First-principles data

Compound & Symmetry & System & Functional & Remark & Result \\
\hline
CuZrP$_2$ & No. 129 & at 3 GPa & r²SCAN+D3(BJ)-ATM & - & density of states within about 0.2 eV of the Fermi level 0.305 states/eV per atom \\
LiTlCdBr$_4$ & No. 11 & - & r²SCAN+rVV10 & - & nearest neighbours (Li–Br) 2.48 Å; nearest neighbours (Cd–Br) 2.58 Å; nearest neighbours (Tl–Br) 3.28 Å \\
AcMgPbI & No. 166 & - & r²SCAN shifted to the HSE06 gap+SOC & - & calculated onset above band gap 0.56 eV; onset of direct absorption at 10 per μm 1.44 eV; direct absorption at 589 nm 32 per μm; efficiency of an ideal solar cell 0.5 μm thick by direct absorption 13.3 % \\
Na3Tl(NO3)4 & R32 & - & DFT-r2SCAN & - & electrons per atom (filled shells, O 2p) 4.5; band centre from the valence band top (filled shells, O 2p) -3.29 eV \\
HfPdCoSi$_2$ & No. 119 & - & DFT-PBEsol & - & resistivity times mean free path, ρλ (in the basal plane) 20.17 10⁻¹⁶ Ω m²; resistivity times mean free path, ρλ (along c) 7.274 10⁻¹⁶ Ω m²; Poisson's ratio (Hill average) 0.311; longitudinal speed of sound in a polycrystal 5.673 km/s; transverse speed of sound in a polycrystal 2.971 km/s; elastic Debye temperature 409.0 K \\
BaPtGa2 & R-3m & - & DFT-HSE06 & - & calculated band gap 0.00 eV \\
Rb$_2$Ce$_2$CdSe$_6$ & No. 12 & - & r²SCAN+rVV10 & - & field gradient Vzz (Rb) -4.78 ×10²¹ V/m²; field gradient's asymmetry (Rb) 0.16; quadrupole coupling size (Rb) 15.4 MHz; highest NQR line (Rb) 7.75 MHz; field gradient Vzz (Ce) 3.87 ×10²¹ V/m²; field gradient's asymmetry (Ce) 0.15 \\
Ga$_2$Al$_2$NAs$_3$ & No. 115 & - & GFN1-xTB (tight binding) & - & volume 19.7 Å³/atom \\
La$_8$Te & No. 189 & - & DFT-r2SCAN & - & electrons per atom (filled shells, Te 5p) 4.3; band centre from the Fermi level (filled shells, Te 5p) -3.98 eV \\
Ca$_2$YPtO$_6$ & No. 14 & - & DFT-r2SCAN & - & plasma frequency 0.96 eV; rms Fermi velocity 0.99 ×10⁵ m/s; resistivity times mean free path 60.3 ×10⁻¹⁶ Ω m²; lowest plasma frequency 0.84 eV; highest plasma frequency 1.04 eV; resistivity times mean free path along best axis 52.4 ×10⁻¹⁶ Ω m² \\
Sc2Te0.312S2.688 & Fddd & random alloy & r²SCAN+rVV10 & - & mean nearest neighbour distances (Sc–Te) 2.84 Å; mean nearest neighbour distances (Sc–S) 2.59 Å \\
Mn$_5$SnBr$_{12}$ & No. 12 & - & DFT-HSE06 & - & sizes of the largest moments within atomic spheres (Mn) 4.58 μB \\
GaTaO$_4$ & No. 12 & - & DFT-r2SCAN & - & electron Frohlich coupling 3.88; electron polaron binding 327 meV; mean longitudinal polar phonon 81 meV \\
Sc6Cu2Au & Immm & - & DFT-r2SCAN & - & mean Bader charge (Sc) 1.15 e; mean Bader charge (Cu) -1.95 e; mean Bader charge (Au) -2.99 e \\
BaSr$_3$O$_4$ (210) surface & No. 221 & SrO (out of BaSrO$_2$) termination above Sr$_2$O$_2$, from the bulk band edges & DFT-HSE06 & - & surface electron affinity 0.24 eV \\
P-3m1 Co2AlSi2(01-11) on Fm-3m PbS(100) & - & - & r²SCAN+rVV10 with HSE06 band edges & this method failed a lab check: a barrier's change between two metals on one substrate & hole barrier 0.360 eV \\